First-principles data

Task: estimate the r2SCAN result for PtAg$_{2}$Zn$_{6}$ (C2/c).
Answer: states at the Fermi level per eV per atom of its element (Pt 5d) 0.18, states at the Fermi level per eV per atom of its element (Ag 4d) 0.032 and states at the Fermi level per eV per atom of its element (Zn 3d) 0.005

Q: What does r2SCAN give for PdAu$_{14}$In (Amm2)?
A: The states at the Fermi level per eV per atom of its element (Pd 4d) is 0.32, the states at the Fermi level per eV per atom of its element (Au 5d) is 0.088, the states at the Fermi level per eV per atom of its element (In 5s) is 0.099 and the states at the Fermi level per eV per atom of its element (In 5p) is 0.51.

Task: estimate the r2SCAN result for PtCu$_{3}$Au (C2/c).
Answer: states at the Fermi level per eV per atom of its element (Pt 5d) 0.30, states at the Fermi level per eV per atom of its element (Cu 3d) 0.13 and states at the Fermi level per eV per atom of its element (Au 5d) 0.072

Q: What does r2SCAN give for AgAl5 (P4/mmm)?
A: The states at the Fermi level per eV per atom of its element (Ag 4d) is 0.067 and the states at the Fermi level per eV per atom of its element (Al 3p) is 0.24.

Task: estimate the r2SCAN result for Ba$_{2}$Pt$_{3}$CuSn$_{4}$ (P$\bar{4}$m2).
Answer: states at the Fermi level per eV per atom of its element (Ba 5d) 0.52, states at the Fermi level per eV per atom of its element (Pt 5d) 0.26, states at the Fermi level per eV per atom of its element (Cu 3d) 0.13, states at the Fermi level per eV per atom of its element (Sn 5s) 0.044 and states at the Fermi level per eV per atom of its element (Sn 5p) 0.54

Q: What does r2SCAN give for Y6C3S2 (C2/m)?
A: The states at the Fermi level per eV per atom of its element (Y 4d) is 0.46, the states at the Fermi level per eV per atom of its element (C 2p) is 0.044 and the states at the Fermi level per eV per atom of its element (S 3p) is 0.027.

Task: estimate the r2SCAN result for Ag$_{4}$S$_{2}$F (Cmcm).
Answer: states at the Fermi level per eV per atom of its element (Ag 4d) 0.13, states at the Fermi level per eV per atom of its element (S 3p) 0.42 and states at the Fermi level per eV per atom of its element (F 2p) 0.066

Q: What does r2SCAN give for Fe2Pd3Pt2 (C2/m)?
A: The states at the Fermi level per eV per atom of its element (Fe 3d) is 0.71, the states at the Fermi level per eV per atom of its element (Pd 4d) is 0.36 and the states at the Fermi level per eV per atom of its element (Pt 5d) is 0.35.